Calculated properties

## La₃BiO₇ (Cmcm)
r2SCAN results
distance between the nearest bismuth and oxygen atoms: 2.09 Å
distance between the nearest lanthanum and oxygen atoms: 2.36 Å

## La₃NpO₇ (P1̄)
r2SCAN results
distance between the nearest neptunium and oxygen atoms: 2.03 Å
distance between the nearest lanthanum and oxygen atoms: 2.34 Å

## Ca₃O₂(AsO₄) (Cmc2₁)
r2SCAN results
distance between the nearest arsenic and oxygen atoms: 1.69 Å
distance between the nearest calcium and oxygen atoms: 2.22 Å

## Ta₄Co₅As₅ (I4̄)
r2SCAN results
distance between the nearest tantalum and cobalt atoms: 2.38 Å
distance between the nearest cobalt and arsenic atoms: 2.39 Å

## Sr₄Sn₂Bi₅ (P2/m)
r²SCAN+rVV10 results
distance between nearest tin atoms: 2.84 Å
distance between the nearest tin and bismuth atoms: 3.05 Å
distance between nearest bismuth atoms: 3.22 Å
distance between the nearest strontium and bismuth atoms: 3.41 Å
distance between the nearest strontium and tin atoms: 3.47 Å

## CuZnRhO₄ (Imma)
r²SCAN+U results
distance between the nearest copper and oxygen atoms: 1.96 Å
distance between the nearest zinc and oxygen atoms: 1.97 Å
distance between the nearest rhodium and oxygen atoms: 1.99 Å

## La2IrCu3 (Fmmm)
r2SCAN results
distance between nearest copper atoms: 2.41 Å
distance between the nearest iridium and copper atoms: 2.51 Å
distance between the nearest lanthanum and iridium atoms: 2.99 Å
distance between the nearest lanthanum and copper atoms: 3.13 Å

## TaWB2 (Amm2)
r2SCAN results
distance between nearest boron atoms: 1.87 Å
distance between the nearest tungsten and boron atoms: 2.35 Å
distance between the nearest tantalum and boron atoms: 2.36 Å

## ZrTa₅Mo₆ (Immm)
r2SCAN results
distance between the nearest tantalum and molybdenum atoms: 2.75 Å
distance between the nearest zirconium and molybdenum atoms: 2.82 Å

## TbCd2 (P6/mmm)
r2SCAN results
distance between nearest cadmium atoms: 2.83 Å
distance between the nearest terbium and cadmium atoms: 3.33 Å

## Ba₃Cu₄Al₂ (C2/m)
r2SCAN results
distance between the nearest copper and aluminum atoms: 2.45 Å
distance between nearest copper atoms: 2.49 Å
distance between the nearest barium and copper atoms: 3.20 Å

## Ca4MgZn (P4/mmm)
r2SCAN results
distance between the nearest calcium and zinc atoms: 3.20 Å
distance between the nearest calcium and magnesium atoms: 3.42 Å